Computed values

compound  symmetry  system  theory  remark  trap level Et − Ev (2+/+) [eV]  trap depth Ec − Et (2+/+) [eV]  trap level Et − Ev (+/0) [eV]  trap depth Ec − Et (+/0) [eV]
Be4Te3Se  P-4m2  Te vacancy, site 2f at 0.5 0.5 0.26  r2SCAN with HSE06 band edges  further charges may be stable  1.23  1.40  1.36  1.26